* Ba2La2MgTi3O12 (space group P1): Boltzmann equation in r2SCAN share of the lattice thermal conductivity that is tunnelling between modes at 300 K by the Boltzmann equation in r2SCAN 50.83 %, ratio of the best direction's lattice thermal conductivity to the worst's at 300 K by the Boltzmann equation in r2SCAN 1.27, lattice thermal conductivity in its worst direction at 300 K by the Boltzmann equation in r2SCAN 1.47 W/(m K), mean width of the phonons, as a share of their frequency, at 300 K by the Boltzmann equation in r2SCAN 5.78 %, mean lattice thermal conductivity in r2SCAN at 300 K 1.64 W/(m K)
* Zn2Ge2AsP3 (space group C2): Boltzmann equation in r2SCAN share of the lattice thermal conductivity that is tunnelling between modes at 300 K by the Boltzmann equation in r2SCAN 0.31 %, ratio of the best direction's lattice thermal conductivity to the worst's at 300 K by the Boltzmann equation in r2SCAN 1.19, lattice thermal conductivity in its worst direction at 300 K by the Boltzmann equation in r2SCAN 25.81 W/(m K), mean width of the phonons, as a share of their frequency, in r2SCAN at 300 K 0.7 %, mean lattice thermal conductivity at 300 K by the Boltzmann equation in r2SCAN 28.02 W/(m K)